Bi2CaO4 (C2/c), O self-interstitial (O_i) | r2SCAN with HSE06 band edges | unpaired-spin count for q = +2: 0.00 | unpaired-spin count for q = 0: 0.00 | unpaired-spin count for q = -1: 1 | unpaired-spin count for q = -2: 0.00